DFT results

LaSb5O12 [R-3m], at 600 K by DFT-r2SCAN -> cubic anharmonicity of the forces at classical thermal amplitudes as a percentage of the harmonic term 21, percent of heat-carrying phonon scattering due to four-phonon processes 7, coherences' conductivity κ_C as a percentage of total lattice thermal conductivity 16
CuPt2F12 [P-1], at 300 K by r2SCAN+rVV10 -> cubic anharmonicity of the forces at classical thermal amplitudes as a percentage of the harmonic term 17, percent of heat-carrying phonon scattering due to four-phonon processes 13, coherences' conductivity κ_C as a percentage of total lattice thermal conductivity 10